First-principles data

r2SCAN meta-GGA run on tetragonal YC2, at 600 K finished: median heat-carrier speed in the most thermally conductive direction = 5.3 km s⁻¹
r2SCAN meta-GGA run on Ag1 Al4 Ga1 S8 (space group P-42m, no. 111), at 600 K finished: median heat-carrier speed in the most thermally conductive direction = 1.7 km s⁻¹, median relaxation time τ of the heat carriers in the direction of maximum thermal conductivity = 2.5 ps